First-principles data

crystalline Hf3VC4 on amorphous ZrO2
functional: r2SCAN with HSE06 band edges
remark: a learned potential made the glass; doubtful
hole barrier: 3.638 eV